| Crystal | Space group | Theory | Volume of the unit cell (hexagonal axes) [Å³] | Number of formula units Z |
|---|---|---|---|---|
| MnNa2Cl6 | R-3 | r2SCAN+rVV10 | 609.7 | 3 |